Within r²SCAN+rVV10, the (1 1 0) surface of HgAg2GeTe4 [#82] (top layer Te, then AgHg, from the bulk band edges) is found to have a surface ionization energy of 5.46 eV.

Within PBEsol+D3(BJ), a nanosheet of astatine [#64] (number of layers: 4) is found to have a surface ionization energy of 5.73 eV.

Within HSE06 hybrid DFT, the (1 1 0) surface of calcium selenate [#64] (top layer O, then O and CaSe, from the bulk band edges) is found to have a surface ionization energy of 9.21 eV.

A sheet of Bi5SbS3Te6 [Cm] (1 layer) was studied in rVV10 (remark: doubtful), where its surface ionization energy equals 5.32 eV.

The (01-12) surface of V2Sc4O9 [#165] was studied in r2SCAN meta-GGA, where its surface ionization energy equals 3.46 eV.

Within HSE06 hybrid DFT, the (100) surface of Cd4Te3Se [P-43m] (ending in half a plane of Cd over TeSe, from the bulk band edges) is found to have a surface ionization energy of 5.61 eV.

The (0 0 1) surface of Pt2MgBaO6 [#20] was studied in r2SCAN meta-GGA, where its surface ionization energy equals 2.23 eV.

The (0 0 1) surface of niobium disulfide [#140] was studied in r2SCAN meta-GGA, where its surface ionization energy equals 6.18 eV.

The (2 1 0) surface of Cu2BaS2 [#62] (top layer S, then S and Ba, from the bulk band edges) was studied in HSE06 hybrid DFT, where its surface ionization energy equals 4.73 eV.

The (100) surface of KGeNO [Pca21] (14.4 Å film) was studied in r2SCAN meta-GGA, where its surface ionization energy equals 4.96 eV.

The (0 1 1) surface of C4H8K2N4NiO10 [#14] (top layer 2 H, then H, from the bulk band edges) was studied in HSE06 hybrid DFT, where its surface ionization energy equals 5.38 eV.

Within r2SCAN meta-GGA, the (001) surface of Gd3Y13O24 [C2] (ending in O over YO, from the bulk band edges) is found to have a surface ionization energy of 5.18 eV.

The (01-12) surface of delafossite copper gallium oxide [#166] (top layer O, then CuGa, from the bulk band edges) was studied in HSE06 hybrid DFT, where its surface ionization energy equals 5.80 eV.

The (011) surface of NaGaBr4 [Pnma] (ending in Br over Br and Br, from the bulk band edges) was studied in r²SCAN+rVV10, where its surface ionization energy equals 7.33 eV.

Within HSE06 hybrid DFT, the (1 0 1) surface of Zn3SeS2 [#9] (top layer Zn3SeS2, then Zn3SeS2, from the bulk band edges) is found to have a surface ionization energy of 6.56 eV.

Within r2SCAN meta-GGA, the (0 1 0) surface of AlSb3O6 [#36] is found to have a surface ionization energy of 6.37 eV.